Simulation summary

crystal & symmetry & functional & bulk modulus [GPa] \\
\hline
La2Ga3Al & Fmmm & DFT (r2SCAN) & 71 \\
CoSi(BO3)2 & R-3 & r2SCAN+U & 198 \\
Ge1 Mn1 Ta1 & P$\bar{6}$2m & DFT (r2SCAN) & 161 \\
Co1 Ga2 Gd1 & Cmmm & DFT (r2SCAN) & 94 \\
As2 O8 Sr1 Ti1 & C2/m & DFT (r2SCAN) & 64 \\
Nb3 W1 & Fm$\bar{3}$m & DFT (r2SCAN) & 208 \\
Au1 Sn2 Sr2 Zn1 & P$\bar{6}$m2 & DFT (r2SCAN) & 46 \\
ZrSe2 & Fd-3m & r2SCAN+rVV10 & 42 \\